First-principles data

- AlN in Fm-3m: AM05 unit cell volume (8 atoms) 66.05 Å³
- TiNb4 in C2/m: SG4 unit-cell volume 173.1 Å³, number of atoms in the cell 10
- AgCuAl6 in P4/mmm: PBEsol unit-cell volume (Z = 1) 124.8 Å³
- Pb8Ge7VF48 in P-1: PBE0 unit cell volume (Z = 1) 1053 Å³
- cubic SrF2 in Fm-3m: MACE-MPA-0 (machine-learned potential) volume of the conventional unit cell 203.6 Å³, number of atoms in the cell 12
- CaCl2 in Fm-3m: PBEsol unit cell volume 290.0 Å³, number of formula units Z 4
- CsRbMg2Cl6 in Fm-3m: r2SCAN+D3(BJ)-ATM volume of the conventional unit cell (40 atoms) 1011 Å³
- Ag2CuIn in P3m1: r2SCAN unit cell volume 70.04 Å³, number of formula units Z 1
- NbRhSi in Pnma: r2SCAN unit-cell volume (12 atoms) 175.6 Å³
- NaFeF3 in R-3: r2SCAN volume of the conventional unit cell (hexagonal axes) 381.0 Å³, number of atoms in the cell 30
- BaLaSi4 in I-4m2: LDA cell volume (12 atoms) 266.3 Å³, volume per atom 22.19 Å³
- P4Se5 in Pna21: r2SCAN+D4 volume of the unit cell (36 atoms) 1040 Å³, volume per atom 28.89 Å³
- InAl2As3 in Cmc21: r2SCAN unit cell volume 589.0 Å³, number of formula units Z 4, volume per atom 24.54 Å³
- Sr4N2HBr in R-3m: r2SCAN volume of the unit cell (hexagonal axes) 531.4 Å³, number of atoms in the cell 24
- SrCaHf2O6 in P4/mmm: PBE unit cell volume 139.9 Å³, number of formula units Z 1, volume per atom 13.99 Å³
- BaGaO(BO3) in P3: r2SCAN unit cell volume (7 atoms) 99.47 Å³